B2Al2Sb3As in R3m by PET-OMAD-S (machine-learned potential) -> unit cell volume (hexagonal axes, Z = 3) 525.8 Å³
Na8IrPtO8 in P4/m by PET-OMAD-S (machine-learned potential) -> unit cell volume 237.2 Å³, number of formula units Z 1
barium zincate in P3_121 by r2SCANh -> unit cell volume (12 atoms) 200.5 Å³
silver tellurite in P2_1/c by HSEsol -> unit cell volume 359.0 Å³, number of formula units Z 4
YAg2Ga2 in I4/mmm by PBEsol -> unit cell volume 190.8 Å³, number of atoms in the cell 10
CuTlSe2 in I-42d by LDA -> unit cell volume 388.0 Å³, number of atoms in the cell 16, volume per atom 24.25 Å³
TaNiPt14 in P4/mmm by r²SCAN -> unit cell volume 242.4 Å³, number of atoms in the cell 16, volume per atom 15.15 Å³
CuCl3 in C2/m by rVV10 (remark: not the ground state) -> unit cell volume (16 atoms) 355.1 Å³, volume per atom 22.19 Å³
Cu2MgSiTe4 in I-42m by r²SCAN -> unit cell volume (Z = 2) 443.7 Å³
SrSiVBiO8 in P3 by PBEsol -> unit cell volume 159.1 Å³, number of formula units Z 1
Ca2BN2Cl in C2/m by r²SCAN -> unit cell volume (Z = 2) 244.4 Å³
BaCa8P6 in R-3 by PBEsol -> unit cell volume (hexagonal axes) 1219 Å³, number of atoms in the cell 45
Li2Ga in Cmcm by r²SCAN -> unit cell volume (12 atoms) 183.0 Å³
corundum-type Ti2O3 in R-3c by PBEsol -> unit cell volume (hexagonal axes) 305.5 Å³, number of formula units Z 6
ScZr4Sn in Cmmm by HSE12s -> unit cell volume (Z = 2) 277.2 Å³, volume per atom 23.10 Å³
VAgZn2 in P4/mmm by r²SCAN -> unit cell volume 57.88 Å³, number of atoms in the cell 4